Computed values

When IrCu (I4_1/amd) is calculated with DFT-PBEsol, the volume of the unit cell (8 atoms) is 102.6 Å³.

We ran PET-OMat-S (machine-learned potential) on TiRuRhAl (F-43m) and found that its unit-cell volume is 225.4 Å³ and its number of atoms in the cell is 16.

We ran rVV10 on C8H24Cl2CuN4O8 (P-1) and found that its unit-cell volume is 404.0 Å³ and its number of formula units Z is 1.

We ran PET-MAD-S 1.6 (machine-learned potential) on SrSeO4 (I41/a) and found that its unit-cell volume (Z = 4) is 332.8 Å³ and its volume per atom is 13.87 Å³.

We ran r2SCAN+rVV10 on Tl3AtF2 (P21/m) and found that its cell volume (12 atoms) is 332.9 Å³.

When CaPdGa6 (P4/mmm) is calculated with DFT-HSE06, the unit cell volume (8 atoms) is 153.1 Å³.

We ran DFT-r2SCAN on YSbOI (R3m) and found that its volume of the unit cell (hexagonal axes, 24 atoms) is 677.0 Å³.

When RhIr (C2/m) is calculated with DFT-r2SCAN, the cell volume is 111.6 Å³ and the number of atoms in the cell is 8.

When Co5Al (Amm2) is calculated with PET-OMat-S (machine-learned potential), the unit-cell volume (Z = 2) is 134.0 Å³.

We ran r2SCAN+rVV10 on NaAsF6 (R-3) and found that its unit-cell volume (hexagonal axes) is 305.5 Å³ and its number of formula units Z is 3.

We ran PET-OMat-S (machine-learned potential) on NiAgIn4 (P4/mmm) and found that its conventional cell volume is 135.0 Å³ and its number of atoms in the cell is 6.

When HfN (Immm) is calculated with DFT-PBEsol, the unit cell volume is 45.26 Å³ and the number of atoms in the cell is 4.

We ran DFT-PBEsol on SrAlSnH (P3m1) and found that its volume of the unit cell (4 atoms) is 86.14 Å³.

When Hf2TaSn2Se10 (C2/m) is calculated with rVV10, the cell volume V (Z = 2) is 787.4 Å³.

We ran PET-OMat-S+D3(BJ) (machine-learned potential) on Cu2CdSiTe4 (Fmm2) and found that its volume of the unit cell is 876.0 Å³ and its number of atoms in the cell is 32.

We ran MS2 on Os (P63/mmc) and found that its conventional cell volume is 27.60 Å³, its number of atoms in the cell is 2 and its volume per atom is 13.80 Å³.